Simulation summary

Compound  Space group  System  Functional  Remark  Result
ZrCl4  P2/c  -  r2SCAN+rVV10  -  dω_max/dP 6.1 cm-1/GPa; Grüneisen constant of the highest-frequency vibration 0.19; minimum mode Grüneisen parameter for frequencies at or above 50 cm-1 0.09; incompressibility 13 GPa
Ca2 Ge4 Mg3 Pb2 Se16 Tl2  #122  temperature: 300  r²SCAN  -  phonon thermal conductivity along the c axis at 300 K from r2SCAN Boltzmann transport calculations 0.31 W m⁻¹ K⁻¹
intermetallic Y3Au3Bi4  #220  Au self-interstitial (Au(i))  r2SCAN+rVV10 with HSE06 band edges  -  (0/+) level relative to the valence band maximum 0.74 eV; donor ionization energy (0/+) 0.00 eV
intermetallic Hf3NiCu2Al3  #189  -  r²SCAN  -  modulus of elasticity in shear 84.5 GPa; Young's modulus 213 GPa; Poisson's coefficient ν 0.26; density 9.36 g/cm³; bulk modulus under hydrostatic loading 148 GPa; A^U 0.64
CuFeSe2 (copper iron selenide)  #111  -  HSE  -  calculated band gap 1.33 eV
intermetallic Au3Zn  #123  -  PET-OMAD-S (machine-learned potential)  without LO-TO splitting  highest phonon wavenumber at q = 0 (without LO–TO splitting) 178 cm⁻¹
Rb2U2TiS6 (rubidium uranium titanium sulfide)  #12  -  r2SCAN+rVV10  -  magnitude of the U spin magnetic moment with spin-orbit coupling 2.01 Bohr magnetons; magnitude of the Ti spin magnetic moment with spin-orbit coupling 0.96 Bohr magnetons; total spin moment (SOC included) 5.77 μB per formula unit
Ag1 Au2 In1 Mg2 Y3  #38  -  r²SCAN  -  plasma energy 3.71 eV; rms band velocity at the Fermi level 4.36 ×10⁵ m/s; ρ_0λ product 17.5 ×10⁻¹⁶ Ω m²; lowest Drude plasma frequency 2.78 eV; highest plasma frequency ω_p in any direction 5.07 eV; product of bulk resistivity and mean free path (ρ_0λ) along the optimal axis 9.51 ×10⁻¹⁶ Ω m²